DFT results

formula  functional  shortest nearest-neighbour distance across the interface [angstrom]  interface dipole barrier [eV]
V3B2(100) grown on SnF4(001)  r2SCAN+rVV10  1.99  -2.49